First-principles data

Crystal  Space group  Theory  Remark  Formation energy from the elements [eV per atom]
SnZn$_5$Si  P4/mmm  HSE06  -  0.17
IrSr$_2$  Fm$\bar{3}$m  r2SCAN  -  -0.11
Zn$_8$Pt$_2$Mn  Immm  r2SCAN  -  -0.32
HfRhP  Pnma  r2SCAN  -  -1.32
V$_3$GaO$_8$  Cm  PBE0  -  -2.40
Mg3VI8  R-3m  r²SCAN+U+rVV10  -  -1.11
Nb$_3$TaAsSb$_3$  Pmm2  LDA  doubtful: it includes the strain energy of another functional's geometry  -0.27
ludwigite-type Ni$_2$GaO$_5$B  -  r²SCAN+U  -  -1.94
C$_{13}$H$_{10}$N$_4$  Cc  r²SCAN+rVV10  -  0.11
PdRh$_2$Hf  P4/mmm  r2SCAN  -  -0.78
GaFe$_4$Sb$_{12}$  Im$\bar{3}$  r2SCAN  -  0.07
CaLaIrGe2  C2/m  r2SCAN  -  -0.82
Ga$_2$NiS$_4$  C2  r2SCAN  -  -0.69
KBiSe2  P4/mbm  SevenNet-0 (machine-learned potential)  -  -0.60
Ni$_2$NbP$_2$  P$\bar{3}$m1  r2SCAN  -  -0.76
pseudocubic In$_2$CdSe$_4$  -  r²SCAN+rVV10  -  -0.71